r2SCAN+rVV10 run on RuAl(110) on corundum-type Al₂O₃(011̄2) (remark: this method failed a lab check: a work of adhesion's change between two substrates) finished: work of separation = 1.35 J/m^2, adhesion work (no more than twice the surface energy of the metal) = 1.35 J/m^2, contact angle = 120 °
r²SCAN run on AlTiZr in P6₃/mmc finished: L* = 77, a* (CIELAB colour) = 0.00, b* = 1, C* = 1
rVV10 run on Ga₂Mg₂S₅ in P3̄m1, atomically thin sheet, 1-layer-thick film finished: cleaving energy = 0.32 J/m^2
HSE06 run on gasparite-(Ce) (cerium arsenate) finished: calculated E_gap = 4.19 eV
r2SCAN+U run on LaMgFeSnO6 in Pc finished: m_e* = 46.00 m_e
r2SCAN+SOC run on Pt₆RhFe in P4/mmm finished: magnetocrystalline anisotropy K = -0.0089 MJ/m³, MAE = -0.0066 meV per magnetic atom, magnetic polarization J (spin only) = 0.66 T
HSE06 run on SrZrSeO6 in P312, on the lattice of SrZrTeO6 finished: average nearest-neighbor distance = 1.944 angstrom, mean bond length between the Se site and its 6 nearest neighbours = 1.819 angstrom
r²SCAN run on FeSi0.733Ti0.267 in Pm-3m, random alloy finished: mixing energy = -110.1 meV per atom, regular-solution interaction parameter = -1.126 eV per shared site, calculated density = 6.89 g cm⁻³, volume in excess of the Vegard's law prediction = -0.3 %